DFT results

TaCu2KSe4 [Ama2, #40] | r²SCAN+rVV10 | volume of the unit cell: 810.2 Å³ | number of formula units Z: 4 | volume per atom: 25.32 Å³
Cd2MgBeTe4 [P-42m, #111] | r²SCAN | unit cell volume (8 atoms): 250.8 Å³
AlIn5P5As [P3m1, #156] | GFN1-xTB (tight binding) | conventional cell volume: 309.2 Å³ | number of atoms in the cell: 12 | volume per atom: 25.77 Å³
B11 AgZr [P4/nmm, #129] | PBEsol | cell volume: 77.50 Å³ | number of atoms in the cell: 4 | volume per atom: 19.38 Å³
RbLu2F7 [Cmmm] | r²SCAN | cell volume: 327.0 Å³ | number of atoms in the cell: 20 | volume per atom: 16.35 Å³
NiZrSi [C2/m, #12] | SevenNet-0 (machine-learned potential) | volume of the unit cell: 182.9 Å³ | number of atoms in the cell: 12
BeGeCTe [I212121] | PET-MAD-S 1.6 (machine-learned potential) | unit cell volume (Z = 4): 268.1 Å³
Al5CoSc [P4/mmm, #123] | PBEsol | volume of the conventional unit cell: 110.7 Å³ | number of formula units Z: 1
Y3Fe4Zn4 [I-43m] | PBE | volume of the unit cell: 409.0 Å³ | number of formula units Z: 2 | volume per atom: 18.59 Å³
GaIn2Cd3P3Se3 [Cm, #8] | r²SCAN+SOC | volume of the conventional unit cell: 624.7 Å³ | number of formula units Z: 2
α-quartz SiO2 | PET-OMat-S (machine-learned potential) | cell volume V (9 atoms): 119.7 Å³
In2WO6 [P321] | HSE06 | unit cell volume: 330.5 Å³ | number of formula units Z: 3
Pt9TiZr2 [P4/mmm, #123] | r²SCAN | cell volume V (Z = 1): 190.4 Å³ | volume per atom: 15.87 Å³
SrMgAu2Zn [C2] | PET-MAD-S 1.6 (machine-learned potential) | unit cell volume (Z = 2): 221.2 Å³
B2 RuHf [Pm-3m] | PBE | unit cell volume (Z = 1): 34.13 Å³
Fe2MnF9 [P4/mmm, #123] | PBE | cell volume V (Z = 1): 176.6 Å³ | volume per atom: 14.72 Å³
rock-salt SiC [Fm-3m] | PBE+D4 | unit-cell volume (Z = 4): 64.57 Å³
ZnLaPO [R-3m, #166] | PET-OMat-S (machine-learned potential) | cell volume (hexagonal axes): 448.3 Å³ | number of atoms in the cell: 24
ZnAu8 [I4/mmm, #139] | r²SCAN | unit cell volume: 308.9 Å³ | number of formula units Z: 2
HgCd2Se3 [Cc, #9] | HSE06 | unit cell volume: 700.9 Å³ | number of formula units Z: 4
monoclinic FeAsO4 | PBEsol (remark: not the ground state) | volume of the conventional unit cell: 301.9 Å³ | number of atoms in the cell: 24
CuPt-ordered Ga2AsSb [R3m] | PET-OMat-S (machine-learned potential) | unit cell volume (hexagonal axes): 323.0 Å³ | number of formula units Z: 3
Mo4AlSe8 [F-43m, #216] | r²SCAN | volume of the unit cell: 1077 Å³ | number of atoms in the cell: 52 | volume per atom: 20.72 Å³
tetragonal TiPbO3 [P4mm, #99] | r²SCAN0 | unit-cell volume: 65.20 Å³ | number of formula units Z: 1
Ti2SiN [R-3m, #166] | LAK | conventional cell volume (hexagonal axes): 153.5 Å³ | number of formula units Z: 3
NiPt3Fe2 [C2/m, #12] | PET-OMat-S (machine-learned potential) | volume of the unit cell (12 atoms): 157.5 Å³
GaBiAg2Te4 [I-4, #82] | PBEsol | unit-cell volume (16 atoms): 532.7 Å³
HgNi6Mn [P-6m2, #187] | r²SCAN | volume of the conventional unit cell: 97.46 Å³ | number of atoms in the cell: 8
ordered Zr0.5Ti0.5O2 [P2_12_12, #18] | PBEsol | volume of the unit cell (12 atoms): 135.3 Å³ | volume per atom: 11.28 Å³
AlB4As5 [R3m] | r²SCAN | volume of the unit cell (hexagonal axes): 461.4 Å³ | number of atoms in the cell: 30
LiMn2(PO4)2·2H2O [P1, #1] | r²SCAN+U | unit cell volume (Z = 1): 189.0 Å³
MgGd3O [Pm-3m, #221] | r²SCAN | unit cell volume: 116.9 Å³ | number of atoms in the cell: 5